DFT results

With GFN1-xTB (tight binding), we obtain for GaAs (gallium arsenide) (P4₂/mnm) (biaxially strained by +2.4% in the (001) plane) a lowest optical phonon at the zone centre (negative if imaginary) of 29.15 cm⁻¹.